DFT results

formula & symmetry & functional & result \\
\hline
Zn$_4$Cu$_2$Y$_3$ & C2/m, no. 12 & DFT (r2SCAN) & unit cell volume (Z = 2) 349.0 Å³ \\
Pt2CdZn & P4/mmm & DFT (r2SCAN) & unit cell volume (4 atoms) 62.20 Å³ \\